Computed values

Q: What does r²SCAN give for tetragonal CaPdGaGe₂ in No. 119?
A: The unscreened plasma frequency is 4.50 eV, the vF,rms is 7.60 ×10⁵ m/s, the ρ·λ is 19.2 ×10⁻¹⁶ Ω m², the smallest principal plasma frequency is 4.01 eV, the largest intraband plasma frequency is 4.73 eV and the product of resistivity and electron mean free path along the most favourable axis is 17.9 ×10⁻¹⁶ Ω m².

Q: What does r²SCAN give for monoclinic Ca₂ZnSi₂ in No. 12?
A: The unscreened plasma frequency is 2.17 eV, the vF,rms is 3.87 ×10⁵ m/s, the ρ·λ is 47.3 ×10⁻¹⁶ Ω m², the smallest principal plasma frequency is 1.25 eV, the largest intraband plasma frequency is 3.17 eV and the product of resistivity and electron mean free path along the most favourable axis is 25.1 ×10⁻¹⁶ Ω m².